Computed values

LaCo3GeC (P6/mmm, #191) was studied in r2SCAN, where its magnetic moment per formula unit equals 0.00 μB.
Within r2SCAN, YbCoSi3 (I4mm, #107) is found to have a magnetic moment per formula unit of 0.00 μB.